Calculated properties

CsCl-type IrSc
functional: isotropic Eliashberg theory in PBEsol
superconducting transition temperature from isotropic Eliashberg theory: 0.0 K

hexagonal La3PdPt2Sn3 (P-62m)
functional: isotropic Eliashberg theory in PBEsol
superconducting transition temperature from isotropic Eliashberg theory: 0.0 K

tetragonal AsSbTh (I4/mmm)
functional: isotropic Eliashberg theory in PBEsol
superconducting transition temperature from isotropic Eliashberg theory: 0.0 K

tetragonal HfMoNb4Sn2 (P-4m2)
functional: isotropic Eliashberg theory in PBEsol
superconducting transition temperature from isotropic Eliashberg theory: 20.9 K

trigonal Li2N5Ti4 (P-3m1)
functional: isotropic Eliashberg theory in PBEsol
superconducting transition temperature from isotropic Eliashberg theory: 11.8 K

Heusler Ru2TiAl (Fm-3m)
functional: isotropic Eliashberg theory in PBEsol
superconducting transition temperature from isotropic Eliashberg theory: 1.6 K

NaCaAg2Te4 (I4mm)
functional: isotropic Eliashberg theory in PBEsol
superconducting transition temperature from isotropic Eliashberg theory: 0.0 K

cubic Cd2LaLu (Fm-3m)
functional: isotropic Eliashberg theory in PBEsol
superconducting transition temperature from isotropic Eliashberg theory: 2.0 K

LiCu2Sn (P63/mmc)
functional: isotropic Eliashberg theory in PBEsol
superconducting transition temperature from isotropic Eliashberg theory: 0.0 K

tetragonal In2LiZr (P4/mmm)
functional: isotropic Eliashberg theory in PBEsol
superconducting transition temperature from isotropic Eliashberg theory: 0.6 K

cubic LiNbRu2 (Fm-3m)
functional: isotropic Eliashberg theory in PBEsol
superconducting transition temperature from isotropic Eliashberg theory: 7.2 K

Zr2PdH2 (I4/mmm)
functional: isotropic Eliashberg theory in PBEsol
superconducting transition temperature from isotropic Eliashberg theory: 2.3 K

PtAg3 (Pm-3m)
functional: isotropic Eliashberg theory in PBEsol
superconducting transition temperature from isotropic Eliashberg theory: 0.0 K

tetragonal H6NaPt2Sr (P4/mmm)
functional: isotropic Eliashberg theory in PBEsol
superconducting transition temperature from isotropic Eliashberg theory: 0.9 K